Crystal, Space group, Theory, Remark, Result
B1 yttrium monoantimonide, -, PBEsol, -, volume of the conventional unit cell 229.0 Å³; number of atoms in the cell 8
PtCu2Al, Pmm2, PET-OMat-S (machine-learned potential), -, volume of the unit cell (4 atoms) 53.55 Å³
Be5S4Te, I-4m2, PET-MAD-S 1.6 (machine-learned potential), -, unit cell volume (20 atoms) 317.8 Å³; volume per atom 15.89 Å³
CaInO6I, P312, r²SCAN, -, volume of the unit cell 122.7 Å³; number of atoms in the cell 9
MgCdTe2, P3m1, SevenNet-l3i5 (machine-learned potential), -, cell volume 142.1 Å³; number of atoms in the cell 4
Sr2Ca2SbBiO, I4mm, MS-PBEl, -, volume of the conventional unit cell 409.4 Å³; number of atoms in the cell 14
Nb2PtNi, I4/mmm, N12, -, volume of the conventional unit cell (8 atoms) 119.9 Å³; volume per atom 14.98 Å³
Mg2AgO6Cl, R3, SevenNet-l3i5 (machine-learned potential), doubtful: it relaxed to a cell whose proportions differ from the given one's by over 8%, volume of the conventional unit cell (hexagonal axes) 478.9 Å³; number of atoms in the cell 30
CuIn2GeO6, P-6m2, CHGNet 0.3.0 (machine-learned potential), -, conventional cell volume (10 atoms) 120.9 Å³
sodium nickel dioxide (NaNiO2), P2/c, r²SCAN, -, unit cell volume (16 atoms) 156.2 Å³; volume per atom 9.760 Å³
trinickel boride (Ni3B), Pnma, PBE, -, cell volume (16 atoms) 151.5 Å³; volume per atom 9.470 Å³
RuNi4, Immm, r²SCAN, -, unit cell volume (10 atoms) 111.1 Å³